{"formula": "HgLi3", "sg": "No. 225", "xc": "MACE-MPA-0 (machine-learned potential)", "cell volume V [Å³]": 282.6, "number of formula units Z": 4, "volume per atom [Å³]": 17.66}
{"formula": "CoNi2O3", "sg": "P-3m1", "xc": "rigid-ion Morse (force field)", "cell volume V (Z = 1) [Å³]": 55.83, "volume per atom [Å³]": 9.305}
{"formula": "bcc elemental barium", "xc": "DFT (r2SCAN)", "cell volume V (2 atoms) [Å³]": 129.9, "volume per atom [Å³]": 64.97}
{"formula": "CaHMgP", "sg": "No. 166", "xc": "DFT (PBEsol)", "cell volume V (hexagonal axes, 24 atoms) [Å³]": 434.5, "volume per atom [Å³]": 18.10}
{"formula": "NaO6Pt3", "sg": "No. 65", "xc": "DFT (r2SCAN)", "cell volume V [Å³]": 231.2, "number of atoms in the cell": 20, "volume per atom [Å³]": 11.56}
{"formula": "fcc xenon", "sg": "No. 225", "xc": "rVV10", "cell volume V [Å³]": 215.3, "number of atoms in the cell": 4}
{"formula": "Cu4Se5Te", "sg": "No. 87", "xc": "DFT (PBEsol)", "cell volume V [Å³]": 360.4, "number of formula units Z": 2}
{"formula": "Gd3MgO", "sg": "No. 166", "xc": "HISS", "cell volume V (hexagonal axes) [Å³]": 353.2, "number of atoms in the cell": 15, "volume per atom [Å³]": 23.55}
{"formula": "GaInO3", "sg": "No. 194", "xc": "SevenNet-0 (machine-learned potential)", "cell volume V (Z = 2) [Å³]": 119.8}
{"formula": "Ni3PdSi4", "sg": "No. 6", "xc": "DFT (r2SCAN)", "cell volume V [Å³]": 101.3, "number of atoms in the cell": 8}
{"formula": "wurtzite cadmium(II) telluride", "sg": "No. 186", "xc": "PET-OMAD-S+D3(BJ) (machine-learned potential)", "cell volume V [Å³]": 131.9, "number of formula units Z": 2}
{"formula": "AlAu8Zn2", "sg": "No. 12", "xc": "DFT (r2SCAN)", "cell volume V (Z = 2) [Å³]": 372.5}
{"formula": "NaLiS2", "sg": "P-6m2", "xc": "DFT-LDA", "remark": "doubtful: this method may have relaxed the cell to another structure than the given one", "cell volume V [Å³]": 74.33, "number of formula units Z": 1}
{"formula": "PtPdAgIn", "sg": "Pmmm", "xc": "DFT (PBEsol)", "cell volume V (4 atoms) [Å³]": 64.97}
{"formula": "rh-diindium trioxide", "xc": "DFT (r2SCAN)", "cell volume V (hexagonal axes, 30 atoms) [Å³]": 382.5, "volume per atom [Å³]": 12.75}
{"formula": "C2ScTa", "sg": "No. 166", "xc": "DFT (r2SCAN)", "cell volume V (hexagonal axes, Z = 3) [Å³]": 140.4, "volume per atom [Å³]": 11.70}